r2SCAN+rVV10 gives F6K2Ti (space group P-3m1) a K quadrupolar asymmetry parameter ηQ of 0.00 and a ³⁹K quadrupolar coupling constant of 0.37 MHz.